Bi2O2Te [I4/mmm], Te 3d5/2 core level by HSE06 -> binding energy with respect to the top of the valence band 568.63 eV
beta-tin monosulfide, Sn 3d, reference: white tin, in space group 141 by r2SCAN -> binding energy with respect to the top of the valence band 485.81 eV, XPS binding energy shift 0.91 eV, ΔBE (initial-state contribution) 0.11 eV, core-hole screening contribution to the binding energy shift 0.80 eV
ordered Sb₂Se₂.₂₅S₀.₇₅ [No. 2], S 2p3/2 by HSE06 -> binding energy with respect to the top of the valence band 160.42 eV
6H-SiC [P63mc], C 1s core level, reference: graphite, in space group 194 by r2SCAN -> binding energy with respect to the top of the valence band 281.58 eV, XPS binding energy shift -2.82 eV, ΔBE (initial-state contribution) -2.68 eV, core-hole screening contribution to the binding energy shift -0.13 eV
cubic boron arsenide, As 3d, reference: arsenic, in space group 166 by r2SCAN -> binding energy with respect to the top of the valence band 41.57 eV, XPS binding energy shift -0.13 eV, ΔBE (initial-state contribution) -0.81 eV, core-hole screening contribution to the binding energy shift 0.68 eV
anatase TiO2 [I41/amd], O 1s core level, reference: IrO2, in space group 136 by r2SCAN -> binding energy with respect to the top of the valence band 527.63 eV, XPS binding energy shift -2.37 eV, ΔBE (initial-state contribution) -3.41 eV, core-hole screening contribution to the binding energy shift 1.04 eV
KInP₂S₇ [No. 5], K 2p3/2 by HSE06 -> binding energy with respect to the top of the valence band 291.56 eV
Ag2In2TeS3 [C2], Ag 3d5/2 core level by HSE06 -> binding energy with respect to the top of the valence band 365.06 eV